Calculated properties

Within DFT-r2SCAN, Al$_2$Ge$_2$Mg$_2$O$_9$ [P$\bar{3}$c1] is found to have a unit cell volume of 279.9 Å³ and a number of formula units Z of 2. the zirconium telluride ZrTe$_2$ [P$\bar{3}$c1] was studied in r2SCAN+rVV10, where its cell volume V (Z = 14) equals 1378 Å³. Within DFT-r2SCAN, Mn5PdPt4 [P4/m] is found to have a volume of the conventional unit cell of 146.9 Å³, a number of atoms in the cell of 10 and a volume per atom of 14.69 Å³. Within DFT-r2SCAN, the Ta-Re-W compound Ta$_2$Re$_2$W$_3$ [Cm] is found to have a unit cell volume (Z = 2) of 225.0 Å³. Within rev-vdW-DF2, As$_2$B$_3$InN$_2$ [Pmm2] is found to have a volume of the conventional unit cell of 116.2 Å³ and a number of atoms in the cell of 8. Within PET-OMAD-S (machine-learned potential), the tungsten boride WB$_2$ [R$\bar{3}$m] is found to have a unit cell volume (hexagonal axes, 9 atoms) of 84.73 Å³ and a volume per atom of 9.415 Å³. the Ag-In-Au compound Ag$_{12}$In$_3$Au [Im$\bar{3}$m] was studied in DFT-r2SCAN, where its unit cell volume (32 atoms) equals 579.2 Å³. Within r2SCAN+rVV10, AsBrO$_4$Te [P$\bar{1}$] is found to have a cell volume V of 236.0 Å³, a number of atoms in the cell of 14 and a volume per atom of 16.86 Å³. the vanadium zirconium titanium silicide V$_2$ZrTiSi$_4$ [Pm] was studied in PET-OMAD-S (machine-learned potential), where its conventional cell volume equals 115.2 Å³ and its number of atoms in the cell equals 8. the zirconium nitride Zr$_6$N [P$\bar{3}$1m] was studied in r2SCAN+rVV10, where its conventional cell volume (Z = 1) equals 143.6 Å³. GeSe$_8$Sn$_3$ [P2/m] was studied in DFT (LDA), where its volume of the unit cell equals 285.3 Å³ and its number of formula units Z equals 1. Within DFT (LDA), Au3In [P4/mmm] is found to have a volume of the unit cell (Z = 1) of 71.16 Å³.